Computed values

| compound | space group | theory | result |
|---|---|---|---|
| NpAsS | #129 | LDA | cell volume V (Z = 2) 111.9 Å³ |
| Mg2SiO4 | #55 | PBEsol | conventional cell volume 123.7 Å³; number of atoms in the cell 14 |
| B2 MgAg | #221 | PBEsol | unit cell volume (2 atoms) 35.35 Å³; volume per atom 17.68 Å³ |
| SnGeSi2O8 | P1 | rigid-ion Morse (force field) | unit cell volume 199.1 Å³; number of formula units Z 1 |